According to DFT (r2SCAN), AlAu₃Cu (C2/m) has a formation energy per atom of -0.19 eV atom⁻¹. According to BLYP, AgAu₈Si₂ (C2/m) (remark: doubtful: it includes the strain energy of another functional's geometry) has a formation energy per atom of 0.23 eV atom⁻¹. According to r²SCAN+rVV10, Ga₄MgAs₂S₄ (I-42d) has a formation energy per atom of -0.80 eV atom⁻¹. According to DFT (r2SCAN), Al₄NbSc (F-43m) has a formation energy per atom of -0.47 eV atom⁻¹. According to DFT (r2SCAN), Pt₄Mg₅Ge (P4/mmm) has a formation energy per atom of -0.72 eV atom⁻¹. According to r²SCAN+U, double perovskite WMnCa₂O₆ has a formation energy per atom of -2.79 eV atom⁻¹. At the hybrid DFT (HSE06) level, Ru₄Ir₂MoW (Amm2) (remark: doubtful: it includes the strain energy of another functional's geometry) shows a formation energy per atom of -0.28 eV atom⁻¹. According to PET-MAD-S 1.6 (machine-learned potential), Hf₂S₂TeSe (Imm2) has a formation energy per atom of -1.54 eV atom⁻¹.